First-principles data

1. MnRhAs2 (P-3m1): r2SCAN average volume per atom 17.1 Å^3/atom
2. PtAg (Pmmn): r2SCAN absorption cross section per unit volume of a small sphere in water from 400 to 700 nm 22 μm²/μm³, absorption cross section per unit volume of a small sphere in water from 700 to 1350 nm 3.9 μm²/μm³
3. NiRh4Zn3 (Pmmm): r2SCAN magnetic moment 0.00 μ_B/atom
4. BaCa$_2$PtO$_5$ (Immm): HSE06 calculated band gap E$_g$ 1.62 eV
5. chalcopyrite CdGeP$_2$: r2SCAN phonon contribution to the Helmholtz free energy (T = 50 K) 41 meV atom⁻¹, phonon contribution to the Helmholtz free energy (T = 100 K) 37 meV atom⁻¹, phonon contribution to the Helmholtz free energy (T = 200 K) 20 meV atom⁻¹, phonon contribution to the Helmholtz free energy (T = 298 K) -6 meV atom⁻¹, phonon contribution to the Helmholtz free energy (T = 600 K) -128 meV atom⁻¹, phonon contribution to the Helmholtz free energy (T = 1000 K) -347 meV atom⁻¹
6. a-O$_{66.67}$Zr$_{33.33}$, O vacancy (V$_{\mathrm{O}}$), average over sites, Fermi level at the valence band maximum, referenced to the O$_2$ molecule: r2SCAN (remark: the same calculation in HSE06 failed its lab check; a learned potential made the glass) formation energy of the +2 charge state -1.02 eV, formation energy of the +1 charge state 2.37 eV, formation energy of the -1 charge state 9.70 eV, formation energy of the -2 charge state 13.67 eV
7. chalcopyrite LiAlTe$_2$, Al-on-Te antisite (Al$_{\mathrm{Te}}$): r²SCAN+rVV10 with HSE06 band edges (remark: further charges may be stable) (3+/1+) charge transition level above the VBM 0.43 eV, (3+/1+) charge transition level below the CBM 2.65 eV, (1+/0) charge transition level above the VBM 1.36 eV, (1+/0) charge transition level below the CBM 1.72 eV, (0/1-) charge transition level above the VBM 2.01 eV, (0/1-) charge transition level below the CBM 1.07 eV
8. Cmc21 MoP2(010) on Fm-3m TiC(100): r²SCAN+rVV10 work of separation 1.61 J/m2, shortest interatomic distance across the interface 1.77 Å, ΔΦ (MoP$_2$ relative to TiC) 0.366 eV
9. Ti2NbSi6 (C222): r2SCAN interband contribution to ε$_2$ at 0.5 eV 41, interband contribution to ε$_2$ at 0.75 eV 29, interband contribution to ε$_2$ at 1 eV 23, interband contribution to ε$_2$ at 1.25 eV 21, interband contribution to ε$_2$ at 1.5 eV 20, interband contribution to ε$_2$ at 2 eV 17
10. CuNb2Se6 (C2/m): r²SCAN+rVV10 enthalpy of formation -0.70 eV per atom
11. a-Ga$_2$O$_3$–Al$_2$O$_3$–SnO$_2$ (50.8 mol% Ga$_2$O$_3$, 18.6 mol% Al$_2$O$_3$, 30.5 mol% SnO$_2$): r2SCAN (remark: a learned potential made the glass) static dielectric constant 11.3
12. Y6In2ON (Fm-3m): r2SCAN ω$_p$ 3.19 eV, v$_F$,rms 4.20 ×10⁵ m/s, interconnect figure of merit ρλ 21.4 ×10⁻¹⁶ Ω m²
13. Ge3SiO8 (P3221), interstitial H: HSE06 (remark: further charges may be stable) (1+/1-) charge transition level above the VBM 4.86 eV, (1+/1-) charge transition level below the CBM 1.08 eV
14. Li$_2$CaZnF$_6$ (R3): r²SCAN shifted to the HSE06 gap long-wavelength limit of the optical refractive index n$_∞$ 1.44, high-frequency relative permittivity 2.07, n at 589 nm 1.45, static electronic birefringence 0.010, birefringence value (Δn) at λ = 589 nm 0.010, Abbe number (ν$_d$) 100
15. PdPt$_2$F$_9$ (C2): r2SCAN energy above the ground-state hull 79 meV atom⁻¹, crystal binding energy relative to isolated atoms 3.33 eV per atom, crystal density 6.73 g/cm^3, ΔE$_f$ with SOC -1.409 eV per atom
16. Ag2CdSiTe2Se2 (C2), electrons: HSE06 with spin–orbit coupling (PF/τ)_max (300 K) 1.5 ×10¹⁰ W/(m K² s), (PF/τ)_max (600 K) 7.4 ×10¹⁰ W/(m K² s), (PF/τ)_max (900 K) 18 ×10¹⁰ W/(m K² s)